Calculated properties

Compound & Space group & Method & Result \\
\hline
Ni4Mn3Zr2 & C2/m & DFT-r2SCAN & electrons per atom (filled shells, Zr 4d) 3.2; band centre from the Fermi level (filled shells, Zr 4d) -2.39 eV; electrons per atom (filled shells, Mn 3d) 5.7; band centre from the Fermi level (filled shells, Mn 3d) -3.12 eV; electrons per atom (filled shells, Ni 3d) 8.8; band centre from the Fermi level (filled shells, Ni 3d) -2.05 eV \\
Ga5Cu2Ti5 & C2/m & DFT-r2SCAN & electrons per atom (filled shells, Ti 3d) 2.9; band centre from the Fermi level (filled shells, Ti 3d) -1.56 eV; electrons per atom (filled shells, Cu 3d) 9.6; band centre from the Fermi level (filled shells, Cu 3d) -3.68 eV; electrons per atom (filled shells, Ga 4s) 1.2; band centre from the Fermi level (filled shells, Ga 4s) -6.91 eV \\
AuAg2PtBa8 & P2/m & DFT-r2SCAN & electrons per atom (filled shells, Ba 5p) 6.0; band centre from the Fermi level (filled shells, Ba 5p) -14.62 eV; electrons per atom (filled shells, Pt 5d) 9.5; band centre from the Fermi level (filled shells, Pt 5d) -3.13 eV; electrons per atom (filled shells, Ag 4d) 9.9; band centre from the Fermi level (filled shells, Ag 4d) -5.19 eV \\
PtAu6Zn & I4/mmm & DFT-r2SCAN & electrons per atom (filled shells, Pt 5d) 9.3; band centre from the Fermi level (filled shells, Pt 5d) -2.73 eV; electrons per atom (filled shells, Au 5d) 9.8; band centre from the Fermi level (filled shells, Au 5d) -4.37 eV; electrons per atom (filled shells, Zn 3d) 10; band centre from the Fermi level (filled shells, Zn 3d) -7.55 eV \\
Ca3HoSb3 & Cc & r2SCAN+rVV10 & electrons per atom (filled shells, Ho 5d) 2.0; electrons per atom (filled shells, Sb 5s) 1.7; band centre from the valence band top (filled shells, Sb 5s) -8.94 eV; electrons per atom (filled shells, Sb 5p) 4.6; band centre from the valence band top (filled shells, Sb 5p) -2.06 eV \\
Bi2La2OS4F & P-4m2 & DFT-r2SCAN & electrons per atom (filled shells, F 2p) 5.4; band centre from the Fermi level (filled shells, F 2p) -8.15 eV \\
Pt5As & C2/m & DFT-r2SCAN & electrons per atom (filled shells, Pt 5d) 9.0; band centre from the Fermi level (filled shells, Pt 5d) -3.31 eV; electrons per atom (filled shells, As 4s) 1.6; band centre from the Fermi level (filled shells, As 4s) -12.64 eV; electrons per atom (filled shells, As 4p) 3.3; band centre from the Fermi level (filled shells, As 4p) -6.12 eV \\
Cu2La2Ba4O9 & P-4n2 & r2SCAN+U & electrons per atom (filled shells, Ba 5p) 5.9; band centre from the valence band top (filled shells, Ba 5p) -11.08 eV; electrons per atom (filled shells, La 5d) 1.3; band centre from the valence band top (filled shells, La 5d) -2.34 eV; electrons per atom (filled shells, La 4f) 0.2; band centre from the valence band top (filled shells, La 4f) -1.40 eV \\